We ran EAM (force field) on CoCuAl4 (R-3m) and found that its volume of the unit cell (hexagonal axes) is 304.4 Å³, its number of atoms in the cell is 18 and its volume per atom is 16.91 Å³.
We ran PET-OMat-S (machine-learned potential) on Y2CoAl3 (Cm) and found that its volume of the unit cell is 238.7 Å³ and its number of atoms in the cell is 12.
When Ba2(AsO4)F (C2/m) is calculated with DFT-r2SCAN, the volume of the unit cell (32 atoms) is 535.0 Å³.
When TlRhO2(OH)2 (Pm) is calculated with r2SCAN+rVV10, the volume of the unit cell is 84.88 Å³ and the number of atoms in the cell is 8.
When NiIr3 (I4/mmm) is calculated with r2SCAN+rVV10, the volume of the unit cell is 106.4 Å³, the number of formula units Z is 2 and the volume per atom is 13.30 Å³.
When SrAg2GaGe (Imm2) is calculated with DFT-r2SCAN, the volume of the unit cell is 217.9 Å³ and the number of atoms in the cell is 10.
When hcp indium is calculated with TM, the volume of the unit cell is 50.14 Å³ and the number of atoms in the cell is 2.
We ran r2SCAN+U on PtVO2 (Pm) and found that its volume of the unit cell is 383.4 Å³ and its number of atoms in the cell is 32.
We ran DFT-PBE on Mg6CdHgF16 (C2/m) (remark: doubtful: the cell isn't fully relaxed) and found that its volume of the unit cell is 620.9 Å³, its number of formula units Z is 2 and its volume per atom is 12.94 Å³.
We ran DFT-r2SCAN on Hf5ZrRu6 (Cmmm) and found that its volume of the unit cell (Z = 2) is 406.3 Å³ and its volume per atom is 16.93 Å³.
When Sc2TiPd (P4/mmm) is calculated with MACE-MPA-0 (machine-learned potential), the volume of the unit cell is 76.13 Å³ and the number of formula units Z is 1.
When Sc2PSe (P4/mmm) is calculated with MACE-MPA-0 (machine-learned potential), the volume of the unit cell (4 atoms) is 77.29 Å³.
We ran DFT-PBEsol on nickel(II) sulfate (Cmcm) and found that its volume of the unit cell is 252.0 Å³, its number of formula units Z is 4 and its volume per atom is 10.50 Å³.
We ran DFT-PBEsol on CoNi2 (C2/c) and found that its volume of the unit cell is 124.6 Å³ and its number of atoms in the cell is 12.
When C40 chromium disilicide is calculated with DFT-PBEsol, the volume of the unit cell is 104.3 Å³, the number of formula units Z is 3 and the volume per atom is 11.59 Å³.
We ran DFT-r2SCAN on GdGa3 (P63/mmc) and found that its volume of the unit cell is 155.8 Å³ and its number of formula units Z is 2.
We ran DFT-HSE06 on CsPbBr3 (P4/mbm) and found that its volume of the unit cell (10 atoms) is 412.9 Å³.
We ran rev-vdW-DF2 on ordered Ge2ZnO2Br1.5Cl0.5 (P1) and found that its volume of the unit cell (14 atoms) is 261.5 Å³.
When C18H14N2O2Se2 (P21/c) is calculated with rVV10, the volume of the unit cell (Z = 2) is 763.5 Å³.
We ran r2SCAN+rVV10 on K2HgIBr3 (P21) and found that its volume of the unit cell is 510.9 Å³ and its number of formula units Z is 2.
When Tm2Re3Os (P63/mmc) is calculated with DFT-r2SCAN, the volume of the unit cell (Z = 2) is 214.8 Å³.
When palladium (Fm-3m) is calculated with DFT-PBEsol, the volume of the unit cell is 58.11 Å³, the number of atoms in the cell is 4 and the volume per atom is 14.53 Å³.
When TaAuNi2 (I4/mmm) is calculated with rMS-RPBEl, the volume of the unit cell is 109.2 Å³ and the number of formula units Z is 2.
We ran SevenNet-l3i5 (machine-learned potential) on RhPt4 (I4/m) and found that its volume of the unit cell (10 atoms) is 154.1 Å³.